With r²SCAN, we obtain for Ba2PtIrN2 (Pmmm) an imaginary part of the interband dielectric function at 0.5 eV of 20, an imaginary part of the interband dielectric function at 0.75 eV of 13, an imaginary part of the interband dielectric function at 1 eV of 13, an imaginary part of the interband dielectric function at 1.25 eV of 5.9, an imaginary part of the interband dielectric function at 1.5 eV of 3.8 and an imaginary part of the interband dielectric function at 2 eV of 4.5.
With r²SCAN, we obtain for SrCaYRuO6 (Pc) a net spin moment of 0.00 μB per atom.
Calculations on ScInSe3 (R3m) with r2SCAN+rVV10 yield a mass per unit volume of 4.98 g cm⁻³, an E_hull (compound itself excluded from the hull) of 23 meV per atom and a crystal binding energy relative to isolated atoms of 4.30 eV per atom.
With r2SCAN+rVV10 shifted to the HSE06 gap, we obtain for C10H10N5O6V (P-1) a RI (long-wavelength limit) of 1.78, a clamped-ion dielectric permittivity ε(∞) of 3.16, a n at 589 nm of 1.82, a Δn(λ → ∞) of 0.194, a birefringence at 589 nm of 0.216 and an Abbe number of 24.